{"compound": "wurtzite gallium(III) nitride", "space_group": "#186", "system": "Be–vacancy defect pair (BeGa–VGa)", "method": "r2SCAN meta-GGA", "remark": "Be_Ga–v_Ga(-4) may not be converged; Be_Ga–v_Ga can rearrange into a lower defect", "binding energy (positive if they attract) (Be_Ga(-1) + v_Ga(-3) → Be_Ga–v_Ga(-4)) [eV]": -1.26}
{"compound": "4H-silicon carbide", "system": "As–F defect pair (As_Si–Fᵢ)", "method": "HSE06 hybrid DFT", "binding energy (positive if they attract) (As_Si(+1) + F_i(+1) → As_Si–F_i(+2)) [eV]": -0.36, "binding energy (positive if they attract) (As_Si(+1) + F_i(-1) → As_Si–F_i(0)) [eV]": 0.52}
{"compound": "monoclinic InGaZnO₄ (IGZO)", "space_group": "#10", "system": "N–Sn defect pair (NO–SnIn), an ordered alloy", "method": "HSE06 hybrid DFT", "binding energy (positive if they attract) (Fermi level at mid-gap) [eV]": -0.07, "binding energy (positive if they attract) (Fermi level at the conduction band's bottom) [eV]": 0.56, "binding energy (positive if they attract) (between neutral defects) [eV]": 1.42}
{"compound": "tetragonal rutile stannic oxide", "system": "N–Sb defect pair (NO–SbSn)", "method": "PBE0", "remark": "N_O–Sb_Sn(+6) may not be converged; the host may rearrange around N_O–Sb_Sn(+6); N_O(+5) can rearrange into a lower defect; N_O(+5) may not be converged; the host may rearrange around N_O(+5)", "binding energy (positive if they attract) (N_O(+5) + Sb_Sn(+1) → N_O–Sb_Sn(+6)) [eV]": -0.68}
{"compound": "MgO", "space_group": "Fm-3m", "system": "F on O's site next to Li on Mg's site", "method": "HSE06 hybrid DFT", "binding energy (positive if they attract) (Fermi level at the valence band's top) [eV]": 0.36, "binding energy (positive if they attract) (Fermi level at mid-gap) [eV]": 0.77, "binding energy (positive if they attract) (Fermi level at the conduction band's bottom) [eV]": 0.77, "binding energy (positive if they attract) (between neutral defects) [eV]": 6.93}
{"compound": "CuAu-I ordered In₀.₅Ga₀.₅As", "space_group": "#115", "system": "Be–Te defect pair (BeGa–TeAs), an ordered alloy", "method": "HSE06 hybrid DFT", "binding energy (positive if they attract) (Be_Ga(-1) + Te_As(+1) → Be_Ga–Te_As(0)) [eV]": 0.44}
{"compound": "zircon-type hafnium orthosilicate", "system": "P–Si defect pair (PSi–SiHf)", "method": "r2SCAN meta-GGA", "binding energy (positive if they attract) (P_Si(+1) + Si_Hf(0) → P_Si–Si_Hf(+1)) [eV]": 0.60, "binding energy (positive if they attract) (P_Si(+1) + Si_Hf(-1) → P_Si–Si_Hf(0)) [eV]": 0.79}
{"compound": "wurtzite beryllia", "space_group": "#186", "system": "F–vacancy defect pair (FO–VBe)", "method": "HSE06 hybrid DFT", "binding energy (positive if they attract) (F_O(+1) + v_Be(+1) → F_O–v_Be(+2)) [eV]": 0.25, "binding energy (positive if they attract) (F_O(+1) + v_Be(0) → F_O–v_Be(+1)) [eV]": 1.23, "binding energy (positive if they attract) (F_O(+1) + v_Be(-1) → F_O–v_Be(0)) [eV]": 1.84, "binding energy (positive if they attract) (F_O(+1) + v_Be(-2) → F_O–v_Be(-1)) [eV]": 2.44, "binding energy (positive if they attract) (F_O(-1) + v_Be(-2) → F_O–v_Be(-3)) [eV]": -0.19}